Simulation summary

DFT (r2SCAN) gives BeMoTaB (Amm2) a ħω_p (r²SCAN) of 2.70 eV, an electrical resistivity of a square nanowire 8 nm wide at 300 K (r2SCAN) of 44.4 μΩ-cm, a r2SCAN electron-phonon resistivity at 77 K in the Ziman approximation of 1.76 μΩ-cm, a Drude relaxation time at 300 K (r2SCAN) of 35.7 fs, a r2SCAN phonon-limited TCR at 300 K of 0.425 % per K and a resistivity anisotropy ρ_max/ρ_min of 1.67.